Calculated properties

## GaGeAsS (space group P3m1)
r2SCAN+rVV10 results
highest phonon frequency ω_max: 340 cm⁻¹
highest LO phonon frequency at Γ: 336 cm⁻¹
average phonon frequency ⟨ω⟩: 197 cm⁻¹
Debye temperature from the first moment of the phonon density of states: 379 K
maximum phonon gap width Δω_max: 52 cm⁻¹
ZPE: 36.7 meV atom⁻¹

## B2 ScAg (space group Pm-3m)
r²SCAN results
highest phonon frequency ω_max: 223 cm⁻¹
average phonon frequency ⟨ω⟩: 124 cm⁻¹
Debye temperature from the first moment of the phonon density of states: 238 K
maximum phonon gap width Δω_max: 26 cm⁻¹
ZPE: 23.1 meV atom⁻¹
specific heat capacity at constant volume cV (T = 298 K): 0.315 J/(g K)

## Cu2CoF6 (space group Cc)
r2SCAN+U results
highest phonon frequency ω_max: 612 cm⁻¹
highest LO phonon frequency at Γ: 612 cm⁻¹
average phonon frequency ⟨ω⟩: 266 cm⁻¹
Debye temperature from the first moment of the phonon density of states: 511 K
maximum phonon gap width Δω_max: 22 cm⁻¹
ZPE: 49.5 meV atom⁻¹

## Ca2Cu3O5 (space group Cmmm)
r²SCAN results
highest phonon frequency ω_max: 678 cm⁻¹
highest LO phonon frequency at Γ: 678 cm⁻¹
average phonon frequency ⟨ω⟩: 298 cm⁻¹
Debye temperature from the first moment of the phonon density of states: 572 K
maximum phonon gap width Δω_max: 24 cm⁻¹
ZPE: 55.4 meV atom⁻¹